DFT results

Bi₃NbO₇ (space group P2₁) by DFT-HSE06 => unit-cell volume (Z = 2) 331.8 Å³
Cs₃FeO₃ (space group P2₁/c) by r²SCAN+U => unit cell volume 668.1 Å³, number of atoms in the cell 28
WSTe (space group R3m) by optB88-vdW => cell volume (hexagonal axes, Z = 3) 198.6 Å³
AlO (space group I4/mmm) by PBEsol+D3(BJ)-ATM => cell volume (Z = 4) 101.4 Å³
Ni by PET-OMat-S (machine-learned potential) => cell volume 43.06 Å³, number of atoms in the cell 4
L12 PdCu3 (space group Pm-3m) by PET-OMat-S (machine-learned potential) => volume of the unit cell (4 atoms) 51.07 Å³
Ir₂CuPtAl₄ (space group C222) by PET-OMAD-S (machine-learned potential) => volume of the unit cell (Z = 2) 218.6 Å³
BeZn₃Se₂Te₂ (space group Pmm2) by AM05 => cell volume 190.6 Å³, number of atoms in the cell 8
V₄Pd₄AgAu₃ (space group C2) by DFT-PBEsol (remark: doubtful) => unit cell volume (24 atoms) 351.1 Å³
CuIr₃In₈ (space group Pm-3m) by PET-MAD-S 1.6 (machine-learned potential) => unit-cell volume 256.4 Å³, number of formula units Z 1
HfSn₃O₈ (space group C2/m) by DFT-PBEsol => conventional cell volume (24 atoms) 294.5 Å³
WPtNi₂ (space group I-4m2) by MACE-MPA-0 (machine-learned potential) => volume of the conventional unit cell (Z = 2) 106.2 Å³, volume per atom 13.28 Å³
KRhTe₂ (space group R3m) by SevenNet-l3i5 (machine-learned potential) => cell volume V (hexagonal axes) 346.8 Å³, number of formula units Z 3
CuMg₂GaSe₄ (space group I-42m) by HSE06+D3 => cell volume 371.2 Å³, number of atoms in the cell 16, volume per atom 23.20 Å³
SrPtIn6 (space group P4/mmm) by DFT-r2SCAN => unit cell volume 207.5 Å³, number of formula units Z 1, volume per atom 25.94 Å³
Y2C3Te (space group C2/m) by r²SCAN+rVV10 => unit-cell volume 231.4 Å³, number of formula units Z 2, volume per atom 19.28 Å³
BaCu₂Al (space group R-3m) by vdW-DF3-opt2 => conventional cell volume (hexagonal axes) 269.3 Å³, number of formula units Z 3
Cd₃PbTe₄ (space group Pm-3m) by DFT-PBEsol => cell volume 226.5 Å³, number of formula units Z 1
MgCuZn₃ (space group R3m) by DFT-r2SCAN => cell volume (hexagonal axes, 90 atoms) 1316 Å³
GdTiSbO₆ (space group Pna2₁) by DFT-r2SCAN => volume of the conventional unit cell (36 atoms) 429.8 Å³
MgS (space group R3m) by PET-MAD-S 1.6 (machine-learned potential) => cell volume V (hexagonal axes) 408.9 Å³, number of formula units Z 9
KFeSe₂ (space group C2/c) by PET-OMat-S (machine-learned potential) (remark: not the ground state) => volume of the unit cell 446.9 Å³, number of atoms in the cell 16
Pb2ZnN2 (space group I4/mmm) by DFT-PBEsol => unit cell volume 179.5 Å³, number of formula units Z 2, volume per atom 17.95 Å³
WNi₃MgZn (space group I4/mmm) by DFT-PBEsol => unit cell volume 301.2 Å³, number of atoms in the cell 24